Crystal  Symmetry  Method  Remark  Result
RbPt2S3  R-3m  r2SCAN with spin–orbit coupling  The undoped crystal's own electrons and holes change the coefficient by 10 μV/K or more up to 10¹⁸ per cm³ at 900 K, and the second set's often at heavier doping and lower temperature too. Those values hang on the gap, and on giving electrons and holes the same relaxation time. r2SCAN usually makes a gap too narrow. HSE06 gives these bands a gap of 2.07 eV  undoped Seebeck coefficient (a, 900 K) -674 μV/K; undoped Seebeck coefficient (c, 900 K) -530 μV/K
ZrPtGe  Pnma  HSE06 with spin–orbit coupling  -  undoped Seebeck coefficient (300 K) -25 μV/K; undoped Seebeck coefficient (600 K) -25 μV/K; undoped Seebeck coefficient (900 K) -24 μV/K
B  Pnnm  r2SCAN with spin–orbit coupling  -  undoped Seebeck coefficient (a, 900 K) 420 μV/K; undoped Seebeck coefficient (b, 900 K) -135 μV/K; undoped Seebeck coefficient (c, 900 K) -384 μV/K
CuScOSe  P4/nmm  r2SCAN with spin–orbit coupling  -  undoped Seebeck coefficient (900 K) 144 μV/K
BaSi2P2  P4_2mc  r2SCAN with spin–orbit coupling  The undoped crystal's own electrons and holes change the coefficient by 10 μV/K or more up to 10¹⁸ per cm³ at 900 K, and the second set's often at heavier doping and lower temperature too. Those values hang on the gap, and on giving electrons and holes the same relaxation time. r2SCAN usually makes a gap too narrow. HSE06 gives these bands a gap of 1.33 eV  undoped Seebeck coefficient (600 K) 108 μV/K; undoped Seebeck coefficient (900 K) 35 μV/K
NbNiAs  Pnma  HSE06 with spin–orbit coupling  -  undoped Seebeck coefficient (300 K) 12 μV/K; undoped Seebeck coefficient (600 K) 9 μV/K; undoped Seebeck coefficient (900 K) 3 μV/K
Bi2SnSe4  R-3m  r2SCAN with spin–orbit coupling  The undoped crystal's own electrons and holes change the coefficient by 10 μV/K or more up to 10¹⁹ per cm³ at 300 K, up to 10²⁰ at 600 K and up to 10²⁰ at 900 K, and the second set's often at heavier doping and lower temperature too. Those values hang on the gap, and on giving electrons and holes the same relaxation time. r2SCAN usually makes a gap too narrow. HSE06 gives these bands a gap of 0.20 eV  undoped Seebeck coefficient (600 K) 53 μV/K; undoped Seebeck coefficient (900 K) 56 μV/K
wurtzite InSb  -  r2SCAN with spin–orbit coupling  The undoped crystal's own electrons and holes change the coefficient by 10 μV/K or more up to 10¹⁹ per cm³ at 300 K, up to 10¹⁹ at 600 K and up to 10¹⁹ at 900 K, and the second set's often at heavier doping and lower temperature too. Those values, of which some even have their sign reversed, hang on the gap, and on giving electrons and holes the same relaxation time. r2SCAN can close a real gap. HSE06 gives these bands a gap of 0.12 eV  undoped Seebeck coefficient (a, 300 K) -72 μV/K; undoped Seebeck coefficient (a, 600 K) -76 μV/K; undoped Seebeck coefficient (a, 900 K) -110 μV/K; undoped Seebeck coefficient (c, 300 K) -94 μV/K; undoped Seebeck coefficient (c, 600 K) -96 μV/K; undoped Seebeck coefficient (c, 900 K) -80 μV/K